Calculated properties

According to r²SCAN, ordered Hf₀.₅Zr₀.₅O (space group P6̄, hexagonal) has a volume of 12.7 Å³/atom.

At the r²SCAN level, Li₂TaSbO₆ (space group R3, rhombohedral) shows a computed spin-orbit-corrected direct band-gap energy of 4.23 eV.

According to r2SCAN with spin–orbit coupling, hole carriers in Ag₂GeO₃ (space group P2₁2₁2₁, orthorhombic) (remark: The undoped crystal's own electrons and holes change the coefficient by 10 μV/K or more up to 10¹⁹ per cm³ at 600 K and up to 10²⁰ at 900 K, and the second set's often at heavier doping and lower temperature too. Those values, of which some even have their sign reversed, hang on the gap, and on giving electrons and holes the same relaxation time. r2SCAN usually makes a gap too narrow. HSE06 gives these bands a gap of 1.29 eV) has a thermoelectric power at 300 K and a carrier density of 1e+18 cm⁻³ of 599 μV K⁻¹, a thermoelectric power at 300 K and a carrier density of 1e+19 cm⁻³ of 403 μV K⁻¹, a thermoelectric power at 300 K and a carrier density of 1e+20 cm⁻³ of 213 μV K⁻¹ and a thermoelectric power at 300 K and a carrier density of 1e+21 cm⁻³ of 70 μV K⁻¹.

According to MACE-MPA-0 (machine-learned potential), Sr2NbO4 (space group I4/mmm) (remark: without LO-TO splitting) has a top zone-centre optical mode of 556 cm⁻¹.

At the HSE level, Al on Mg's site in Mg4Se3S (space group Pmn21) (site 2a at 0 0.83 0.48) (remark: further charges may be stable) shows a transition level ε(+/-) measured from the VBM of 3.76 eV and a transition level ε(+/-) measured down from the CBM of 0.10 eV.

At the r²SCAN level, ScHfTaO₆ (space group P4₂nm, tetragonal) shows an elastic modulus c11 of 279 GPa, an elastic modulus c12 of 192 GPa, an elastic modulus c13 of 146 GPa, an elastic modulus c33 of 470 GPa, an elastic modulus c44 of 103 GPa and an elastic modulus c66 of 211 GPa.

According to r2SCAN+rVV10, TlAgSnBr₆ (space group P3̄1c, trigonal) has an E_above_hull of 55 meV atom⁻¹, a cohesive energy E_c of 2.69 eV atom⁻¹, a density of 5.04 g/cm³ and an E_form (SOC) of -0.682 eV atom⁻¹.

At the HSE level, Cs₂SnSe₂S (space group C2/m, monoclinic) shows a computed min. direct gap of 3.00 eV, a computed band-gap energy (incl. SOC) of 2.99 eV and a computed spin-orbit-corrected direct band-gap energy of 2.99 eV.

According to HSEsol, a neutral Te interstitial in Sc₄GaTe₂Se (space group P2/m, monoclinic) (32-site supercell) (remark: doubtful: a label or description may not fit the structure that was computed) has a mean density of states in a window of roughly ±0.4 eV centred on E_F of 0.354 states/eV per atom.

According to BLYP, Tl2ReCl6 (space group Fm-3m) (remark: not the ground state) has a computed largest spacing between adjacent energy levels near the Fermi level of 0.690 eV and a computed ε(lowest unoccupied) − ε(highest occupied) of 0.690 eV.

According to HSE, a (010) slab of ordered Sn₀.₂₅Si₀.₂₅Ge₀.₅ (space group Pmc2₁, orthorhombic) (film thickness: 14.2 Å, termination: H) has a computed smallest direct gap of 0.924 eV.

According to GGA-PBEsol, FeSb₂ (space group I4/mcm, tetragonal) has a mean density of states in a window of roughly ±0.2 eV centred on E_F of 0.925 states/eV per atom, a spin polarization around the Fermi energy of -41.42 % and a maximum local spin moment of 2.066 Bohr magnetons.